At the r²SCAN level, monoclinic Nb1 Ru2 Si2 Zr1 (Pm) shows a bare plasma frequency ωpl of 3.16 eV, a root-mean-square Fermi velocity of 3.27 ×10⁵ m/s, a ρλ of 18.0 ×10⁻¹⁶ Ω m², a minimum plasma frequency of 1.55 eV, a largest principal plasma frequency of 4.95 eV and a product of bulk resistivity and mean free path (ρ0λ) along the optimal axis of 8.10 ×10⁻¹⁶ Ω m². At the PBEsol level, tetragonal Ga3 Si1 Sr1 (I4mm) shows an intrinsic resistivity at 300 K of 17.2 μΩ·cm. According to r²SCAN, Na2Cr2SiS6 (C2/m) has a mh* along b of 1.2 m_e, a hole mass along the a-axis of 1.8 m_e and an out-of-plane hole effective mass (⊥ ab) of 49 m_e. At the r2SCAN + spin-orbit coupling level, holes in orthorhombic NaOH·H2O (Pbca) (remark: The holes are so heavy that they may hop rather than move in bands, which the calculation assumes) shows an absolute Seebeck coefficient S(T = 600 K) at doping level N = 1e+18 cm⁻³ of 903 uV/K, an absolute Seebeck coefficient S(T = 600 K) at doping level N = 1e+19 cm⁻³ of 705 uV/K, an absolute Seebeck coefficient S(T = 600 K) at doping level N = 1e+20 cm⁻³ of 507 uV/K and an absolute Seebeck coefficient S(T = 600 K) at doping level N = 1e+21 cm⁻³ of 310 uV/K.